DFT results

Compound, Symmetry, Method, Result
triclinic FeInBr6, "P-1, triclinic", r2SCAN, unit-cell volume (8 atoms) 222.5 Å³; volume per atom 27.82 Å³
trigonal Al2Bi2Rb2O7, "P-3m1, trigonal", r2SCAN, cell volume 242.3 Å³; number of formula units Z 1
hexagonal RhTaP, "P-62m, hexagonal", revTPSS, conventional cell volume (9 atoms) 126.2 Å³
tetragonal WSr2TeO8, "I-4, tetragonal", PBEsol, unit cell volume 347.6 Å³; number of formula units Z 2; volume per atom 14.49 Å³
rhombohedral SnPbS2, "R-3m, rhombohedral", PBE, conventional cell volume (hexagonal axes) 313.0 Å³; number of atoms in the cell 12
monoclinic Ti5HfC3N3, "Cm, monoclinic", GFN1-xTB (tight binding), unit cell volume 235.4 Å³; number of formula units Z 2
C15 HfZn2, Fd-3m, vdW-DF-C09, unit cell volume (Z = 8) 378.1 Å³; volume per atom 15.75 Å³
rhombohedral Hg3CdS4, "R3m, rhombohedral", Stillinger-Weber (force field), "cell volume (hexagonal axes, 24 atoms) 601.4 Å³; volume per atom 25.06 Å³"